DFT results

formula	space group	case	method	DFT-scaled disordering temperature from a machine-learning potential's cluster expansion [K]	DFT-scaled temperature for complete loss of chemical long-range order from an MLIP cluster expansion (CE) [K]	antisite fraction at 1000 K (MLIP cluster expansion scaled to DFT) [%]	chemical ordering energy from a cluster expansion fitted to a machine-learning potential and rescaled to DFT [meV/atom]
Al₃Ga₂Pt₃Si	Imm2	pair: Al Ga	PET-MAD scaled to r²SCAN, in a cluster expansion on structures that the potential relaxed and DFT didn't	237	2420	47.2	9